Computed values

Ba6AsSe3S2 in No. 12 was studied in r2SCAN+rVV10, where its net magnetic moment equals 0.00 μB per formula unit.

Sn3In4O12 in No. 2 was studied in r2SCAN+rVV10, where its net magnetic moment equals 0.00 μB per formula unit.

Within DFT-r2SCAN, HfPtGe in Pnma is found to have a net magnetic moment of 0.00 μB per formula unit.

Within DFT-r2SCAN, BaTi6S8 in P-6 is found to have a net magnetic moment of 0.26 μB per formula unit.

GaCoMn2C in No. 123 was studied in DFT-r2SCAN, where its net magnetic moment equals 7.46 μB per formula unit.

Rh2Fe2Cr in No. 15 was studied in DFT-r2SCAN, where its net magnetic moment equals 3.8 μB per formula unit.

ReVSr2O6 in No. 225 was studied in DFT-r2SCAN, where its net magnetic moment equals 0.00 μB per formula unit.

Within r2SCAN+rVV10, FeRbTe2 in No. 119 is found to have a net magnetic moment of 0.00 μB per formula unit.

Within DFT-r2SCAN, Al3RuNi2La3 in No. 189 is found to have a net magnetic moment of 0.00 μB per formula unit.

Within DFT-r2SCAN, Rh3AcB2 in No. 191 is found to have a net magnetic moment of 0.00 μB per formula unit.

Within DFT-r2SCAN, Ga2GeTe in I-42d is found to have a net magnetic moment of 0.00 μB per formula unit.

CsLiO2 in Cmcm was studied in DFT-r2SCAN, where its net magnetic moment equals 0.00 μB per formula unit.

Within r2SCAN+rVV10, Zr3O in No. 167 is found to have a net magnetic moment of 0.00 μB per formula unit.

VTe4At in No. 2 was studied in r2SCAN+rVV10, where its net magnetic moment equals 0.00 μB per formula unit.

LiBTe2 in No. 122 was studied in r2SCAN+rVV10, where its net magnetic moment equals 0.00 μB per formula unit.

CaC2-type barium carbide was studied in r2SCAN+rVV10, where its net magnetic moment equals 0.00 μB per formula unit.

Within DFT-r2SCAN, NiCu2I4 in No. 121 is found to have a net magnetic moment of 0.00 μB per formula unit.

V3MnAg2S8 in No. 198 was studied in r2SCAN+rVV10, where its net magnetic moment equals 8.00 μB per formula unit.

Al3Ni2Mn in No. 123 was studied in TASK, where its net magnetic moment equals 0.00 μB per formula unit.

Al2IBr in No. 8 was studied in r2SCAN+rVV10, where its net magnetic moment equals 0.00 μB per formula unit.

Within DFT-HSE06, BaGe4O9 (barium tetragermanate) in No. 150 is found to have a net magnetic moment of 0.00 μB per formula unit.

Within DFT-r2SCAN, cubic spinel cobalt ferrite is found to have a net magnetic moment of 6.9 μB per formula unit.

Mn3Ge in No. 223 was studied in LDA (VWN) (remark: doubtful; other calculations of this phase find no net moment), where its net magnetic moment equals 1.52 μB per formula unit.

Li2Cl3 in No. 12 was studied in DFT-r2SCAN, where its net magnetic moment equals 0.00 μB per formula unit.

Within DFT-r2SCAN, Ir2Eu2GeC in No. 71 is found to have a net magnetic moment of 13.9 μB per formula unit.

Ra3Ba2Zr3O11 in P4/mmm was studied in DFT-PBEsol, where its net magnetic moment equals 0.00 μB per formula unit.

Within DFT-r2SCAN, K2HgTe in P4/mmm is found to have a net magnetic moment of 0.00 μB per formula unit.

CuNi3 in No. 47 was studied in DFT-r2SCAN, where its net magnetic moment equals 1.83 μB per formula unit.

Within r2SCAN+rVV10, KPrTe2 in R-3m (remark: 4f moments left out) is found to have a net magnetic moment of 0.00 μB per formula unit.

Within rev-vdW-DF2, BaMn2As2 (barium manganese arsenide) in No. 139 (remark: in its own antiferromagnetic order) is found to have a net magnetic moment of 0.00 μB per formula unit.

InRh2Mn in No. 123 was studied in r2SCAN+SOC, where its net magnetic moment equals 4.64 μB per formula unit.

Within DFT-r2SCAN, EuGe2-type barium disilicide is found to have a net magnetic moment of 0.00 μB per formula unit.